DFT results

Compound, Space group, Method, Spontaneous magnetization [T], Spin polarization at E_F [%]
MnPd12Sn3 intermetallic, P4/mmm, r²SCAN, 0.23, -9